Computed values

| crystal | symmetry | method | RPA partial density of Th [g/cm^3] |
|---|---|---|---|
| ThBN | Cmcm | derived from the RPA on the volume (on r²SCAN's orbitals) | 9.61 |